First-principles data

## monoclinic Pt7Ca3Si4 (C2/m), compare: mixture
DFT (LDA) results
DFT-LDA atomic volume: 16.20 Å3/atom
energy of formation ΔEf (DFT-LDA): -1.005 eV atom⁻¹

## olivine-type Al2MgS4, S_i, growth conditions giving the lowest defect formation energy
r2SCAN with HSE06 band edges results
E_form at the VBM (q = -2): 8.23 eV

## C6H2Cl3OTl (C2/c)
r2SCAN+rVV10 results
E_hull: 316 meV per atom
cohesive energy: 4.86 eV atom⁻¹
ρ: 3.42 g/cm³
E_form (SOC): -0.231 eV atom⁻¹

## tetragonal PbInFr (P4/nmm)
DFT-r2SCAN results
N(EF) with SOC: 0.14 per eV per atom